DFT results

AuCs2Br (space group Cmcm) / PBEsol / bulk modulus 11 GPa
Ni3Zn2O8 (space group P63mc) / r2SCAN+U / elastic constant (C11) 341 GPa / elastic constant (C12) 150 GPa / elastic constant (C13) 118 GPa / elastic constant (C33) 211 GPa / elastic constant (C44) 47.9 GPa
NpKRb2S4 (space group P2/m) / r2SCAN+rVV10 shifted to the HSE06 gap / calculated onset above band gap 0.49 eV / onset of direct absorption at 10 per μm 2.08 eV / efficiency of an ideal solar cell 0.5 μm thick by direct absorption 18.6 %
C20H22Br2N2O2 (space group P-1) / r2SCAN+rVV10 / elastic constant (C24) -3.3 GPa / elastic constant (C25) 1.8 GPa / elastic constant (C26) -3.9 GPa / elastic constant (C34) -1.4 GPa / elastic constant (C35) 2.4 GPa / elastic constant (C36) -2.4 GPa
VScLa2O6 (space group P21/c) / r2SCAN+U / field gradient Vzz (La) -12.0 ×10²¹ V/m² / field gradient's asymmetry (La) 0.17 / quadrupole coupling size (La) 59.8 MHz / highest NQR line (La) 12.8 MHz / field gradient Vzz (Sc) -0.73 ×10²¹ V/m² / field gradient's asymmetry (Sc) 0.99
BeCu2GeSe4 (space group I-4) / r2SCAN+rVV10 / net magnetic moment 0.0 μB per atom
PtFeMnTi (space group Pmmm), [001] axis strained uniaxially by -1.2% / PBEsol / net magnetic moment 1.1 μB per atom
Bi2CaO4 (space group Fdd2) / r²SCAN / electrons per atom (filled shells, Bi 6s) 1.7 / band centre from the valence band top (filled shells, Bi 6s) -9.18 eV / electrons per atom (filled shells, Bi 6p) 1.4 / band centre from the valence band top (filled shells, Bi 6p) -4.46 eV / electrons per atom (filled shells, O 2p) 5.1 / band centre from the valence band top (filled shells, O 2p) -3.27 eV
Cu4Hf3Si2 (space group P-62m), isolated P solute atom / r²SCAN (remark: it replaces Si; with a chemical potential of -1.57 eV for the replaced atom) / heat of solution from its element -2.29 eV
MgH4S2I2 (space group Cmm2) / r2SCAN+rVV10 (remark: without LO-TO splitting) / highest zone-center phonon frequency 2569 cm⁻¹
Mg2SnZnO4 (space group Pm), Ga substituting for Sn, 1 in 4 / r2SCAN+D3(BJ)-ATM / calculated widest gap near the Fermi level 1.594 eV / calculated gap between filled and empty levels 0.000 eV
Ba2Ca3O9 (space group C2) / r²SCAN / formation energy -2.2 eV per atom
Y2AgAuSe4 (space group P-6m2) / r2SCAN+rVV10 / gap slope with pressure -96.5 meV/GPa / calculated gap slope with log volume 4.17 eV / calculated least direct gap slope with log volume 4.17 eV / hydrostatic bulk modulus 43.3 GPa
PuZnO4 (space group Pnc2) / r2SCAN+U / sizes of spin moments (with spin-orbit coupling, Pu) 1.72 μB / net spin moment (with spin-orbit coupling) 1.87 μB per formula unit
ScBr2Cl (space group C2/m) / r2SCAN+rVV10 / bulk modulus 15 GPa
2D heterostructure PdSe2/MoTe2 / r2SCAN+rVV10 / binding energy 16.2 meV/Å² / spacing 3.50 Å / interface dipole 0.112 eV